Computed values

r2SCAN+rVV10 gives fcc Cu (100) with a δ-TaNi₃ (001) overlayer, coincidence cell 3 a work per unit area to separate the interface into two free surfaces of 3.86 J m-2, a shortest interatomic distance across the interface of 2.37 Å and a junction contact potential of 0.311 eV.
DFT (r2SCAN) gives La₃Ir₂Ga₃ intermetallic (#63) a nearest-neighbour bond length d(Ir–Ga) of 2.55 Å, a nearest-neighbour bond length d(La–Ga) of 3.09 Å and a nearest-neighbour bond length d(La–Ir) of 3.11 Å.
PET-OMat-S (machine-learned potential) predicts that TaRuAs (tantalum ruthenium arsenide) (#216) has a lowest zone-center optical phonon frequency (negative if imaginary) of 164.1 cm⁻¹, a lattice thermal conductivity at 300 K, averaged over x, y and z of 19.16 W/(m K) and an average lattice thermal conductivity of the isotopically pure crystal at 300 K of 19.42 W/(m K).
r2SCAN+U gives Ca₃CoScO₆ (calcium cobalt scandium oxide) (#167) (temp. 300 K) a frequency at 50% cumulative lattice thermal conductivity of 116 cm⁻¹ and a frequency at 90% cumulative lattice thermal conductivity of 326 cm⁻¹.
DFT (r2SCAN) gives the 119Sn Mössbauer spectrum of Pd12GaSn3 (P4/mmm) a mean IS (vs. CaSnO₃ or SnO₂) of 1.69 mm/s.
r2SCAN+DMFT at 600 K with a fixed double counting, paramagnetic gives MnAuHg intermetallic (#107) (double counting: fixed, kelvin: 600) a PM-state E_gap (DMFT) of 0.0 eV, a largest long-lived local moment of the paramagnet along a single axis from dynamical mean-field theory of 3.75 μB and a largest equal-time local moment along one axis in DMFT of 3.84 μB.
DFT (r2SCAN) predicts that Ni₇Ge₃ (nickel germanide) (#12) has a width of the photon-energy range with hyperbolic dispersion of 0.00 eV and an interband ε2 averaged over 800–2500 nm of 44.
DFT (r2SCAN) predicts that SrZrSi2O7 (C2) (at 300 K) has a median free path of the heat carriers of 9.6 nm, a median vg (heat carriers) of 3.2 km/s and a κ-weighted median phonon relaxation time of 2.6 ps.
r2SCAN0 gives scheelite LiLuF₄ a formation energy from the elements of -4.12 eV atom⁻¹.
DFT (r2SCAN) predicts that ZnAl4 (I4/m) has an electric field gradient Vzz at Zn of -0.33 ×10²¹ V/m², a ηQ(Zn) of 0.00, a Zn quadrupolar coupling constant CQ (absolute value) of 0.959 MHz, a highest ν_NQR(Zn) of 0.288 MHz, an electric field gradient Vzz at Al of -0.39 ×10²¹ V/m² and a ηQ(Al) of 1.
DFT (r2SCAN) gives Zr₄AuGe (zirconium gold germanide) (#124) a bulk elastic modulus of 123 GPa.
r2SCAN+SOC predicts that Nb2C (P-3m1) (remark: The undoped crystal's own electrons and holes change the coefficient by 10 μV/K or more up to 10²¹ per cm³ at 300 K, up to 10²¹ at 600 K and up to 10²¹ at 900 K, and the second set's often at heavier doping and lower temperature too. Those values, of which some even have their sign reversed, hang on the overlap, and on giving electrons and holes the same relaxation time. r2SCAN can close a real gap. HSE06 gives these bands no gap) has an intrinsic Seebeck coefficient at 300 K with DOS scattering of -17 uV/K, an intrinsic Seebeck coefficient at 600 K with DOS scattering of -37 uV/K and an intrinsic Seebeck coefficient at 900 K with DOS scattering of -46 uV/K.
DFT (r2SCAN) predicts that Ba₆Bi₂Al₁₂O₂₇ (barium bismuth aluminum oxide) (#146) has an elastic stiffness C15 of 1.6 GPa.
r2SCAN+rVV10 with HSE06 band edges gives Li on Cd's site in Hg3CdS4 (Pmn21) (in the growth that favours it most) a formation energy ΔEf with the Fermi level at the center of the bandgap of 0.45 eV.
r2SCAN+rVV10 predicts that Ba₆P₃O (#36) has an averaged Ba self-IFC of 62 N/m, an averaged P self-IFC of 57 N/m and an averaged O self-IFC of 70 N/m.
DFT-PBEsol gives B2 CoFe (Pm-3m) (+3% biaxial strain in the (110) plane) a M_orb for the most magnetic atomic species of 0.056 μB, a strain energy of 22.80 meV/atom and an average in-plane normal stress (+ tensile, − compressive) of 10.73 GPa.